PBEsol predicts that monoclinic ordered Ge$_{0.5}$Sn$_{2.5}$C (Pm, #6) has an average distance from the Sn site to its first coordination shell of 2.775 Å.